Simulation summary

According to r2SCAN, Sr4GaAl (P4/mmm) has a unit cell volume of 230.0 Å³ and a number of atoms in the cell of 6.

At the TM level, ZrNbN2 (P4/mmm) shows a conventional cell volume (4 atoms) of 45.33 Å³.